Calculated properties

CaAl2Sn2 (space group P-3m1) by r²SCAN -> real part ε1 of the complex permittivity for 633 nm light 27, ε″(633 nm) 19
NiIr4 (space group R-3m) by r²SCAN -> real part ε1 of the complex permittivity for 633 nm light -25, ε″(633 nm) 32
Sr2IrGa (space group R3m) by r2SCAN+rVV10 -> real part ε1 of the complex permittivity for 633 nm light 0.20, ε″(633 nm) 10
EuCuOSe (space group P4/nmm) by r²SCAN -> real part ε1 of the complex permittivity for 633 nm light 5.9, ε″(633 nm) 1.4
LaRu2PdGa4 (space group R-3m) by r²SCAN -> real part ε1 of the complex permittivity for 633 nm light -1.6, ε″(633 nm) 15
Ca6PdAg (space group I4/mmm) by r²SCAN -> real part ε1 of the complex permittivity for 633 nm light -9.9, ε″(633 nm) 5.2
La2NiPtP2 (space group P-6m2) by r²SCAN -> real part ε1 of the complex permittivity for 633 nm light 6.7, ε″(633 nm) 12
Mg2Pt3Cu2 (space group Cmmm) by r²SCAN -> real part ε1 of the complex permittivity for 633 nm light -4.0, ε″(633 nm) 18
GdScZn4 (space group P6/mmm) by r²SCAN -> real part ε1 of the complex permittivity for 633 nm light -5.6, ε″(633 nm) 13
LaNiCu2Ga (space group Imm2) by r²SCAN -> real part ε1 of the complex permittivity for 633 nm light -10, ε″(633 nm) 18
CeZn (space group Pm-3m) by r²SCAN -> real part ε1 of the complex permittivity for 633 nm light -3.4, ε″(633 nm) 21
Mg3InGa2 (space group P4/mmm) by r²SCAN -> real part ε1 of the complex permittivity for 633 nm light -9.0, ε″(633 nm) 20
VNi2Ir8 (space group C2/m) by r²SCAN -> real part ε1 of the complex permittivity for 633 nm light -22, ε″(633 nm) 41
ReCoB (space group Pnma) by r²SCAN -> real part ε1 of the complex permittivity for 633 nm light -3.0, ε″(633 nm) 38
LaIrPtGe2 (space group P4/nmm) by r²SCAN -> real part ε1 of the complex permittivity for 633 nm light 1.8, ε″(633 nm) 15
Mg3Au4Ga4 (space group Immm) by r²SCAN -> real part ε1 of the complex permittivity for 633 nm light -15, ε″(633 nm) 20